{"compound": "film of VPd2 on GaN(10-10)", "method": "r2SCAN meta-GGA", "interface energy [J/m²]": 1.53}
{"compound": "ordered MgHf0.5Ti0.5N2", "space_group": "No. 10", "system": "+0.5% uniaxial strain along [001]", "method": "MN15-L", "calculated band gap [eV]": 1.18}
{"compound": "NiAlCr4S8", "space_group": "No. 216", "method": "r2SCAN meta-GGA", "nearest neighbours (Ni–S) [Å]": 2.23, "nearest neighbours (Al–S) [Å]": 2.27, "nearest neighbours (Cr–S) [Å]": 2.37}
{"compound": "BaHfAs2", "space_group": "R-3m", "method": "r2SCAN+SOC", "remark": "doubtful: it includes the strain energy of another functional's geometry", "energy of formation [eV per atom]": -1.28}
{"compound": "PdAg5", "space_group": "No. 65", "method": "r2SCAN meta-GGA", "remark": "metallic, and in good metals electrons carry most of the heat", "bulk over shear modulus": 3.34, "longitudinal sound speed [km/s]": 3.88, "transverse sound speed [km/s]": 1.79, "mean sound speed [km/s]": 2.02, "Debye temperature [K]": 235, "minimum lattice thermal conductivity [W/(m K)]": 0.63}
{"compound": "MnF4", "space_group": "I41/a", "system": "(211) surface, ending in F over F and 3 F, from the bulk band edges", "method": "r2SCAN+U", "surface ionization energy [eV]": 10.23}
{"compound": "Zr2Ti2In", "space_group": "No. 139", "method": "r2SCAN meta-GGA", "field gradient Vzz (Zr) [×10²¹ V/m²]": -0.83, "field gradient's asymmetry (Zr)": 0.00, "quadrupole coupling size (Zr) [MHz]": 3.52, "highest NQR line (Zr) [MHz]": 1.06, "field gradient Vzz (Ti) [×10²¹ V/m²]": -0.14, "field gradient's asymmetry (Ti)": 0.00}
{"compound": "Cs2Hf(BO3)2", "space_group": "No. 166", "method": "HSE06 hybrid DFT", "calculated least direct gap [eV]": 5.61}
{"compound": "CaCoTe2O8", "space_group": "No. 65", "method": "HSE06 hybrid DFT", "calculated band gap [eV]": 1.97}
{"compound": "NaLiCaBr4", "space_group": "No. 74", "method": "r2SCAN+rVV10", "nearest neighbours (Li–Br) [Å]": 2.52, "nearest neighbours (Ca–Br) [Å]": 2.86, "nearest neighbours (Na–Br) [Å]": 2.90}
{"compound": "MgVO3", "space_group": "No. 63", "method": "HSE06 (on a learned potential's structures, which DFT didn't relax again where its forces were small, with any size correction from that potential's own relaxations, and in HSE06's lattice)", "remark": "here with no correction for the supercell's size", "migration barrier for interstitial Cu along the easiest path, by HSE06 [eV]": 0.165}
{"compound": "Sr3Mn2O5Cl2", "space_group": "No. 139", "method": "r2SCAN+U", "site moments (Mn) [μB]": 3.43}
{"compound": "half-Heusler LiAlSi", "method": "r2SCAN meta-GGA", "remark": "signs depend on the cell's orientation", "second-harmonic coefficient (d14) [pm/V]": -63.8}
{"compound": "B4C", "space_group": "No. 8", "method": "revTPSS", "energy of formation [eV per atom]": -0.11, "observed": "B4C (rhombohedral, R-3m): formation enthalpy = -72 kJ/mol (298 K)"}
{"compound": "ScHf2Ga2", "space_group": "No. 127", "method": "r2SCAN meta-GGA", "bulk modulus [GPa]": 115}
{"compound": "Sr5Ca4", "space_group": "I4/mmm", "method": "r2SCAN meta-GGA", "net moment [μB per atom]": 0.09}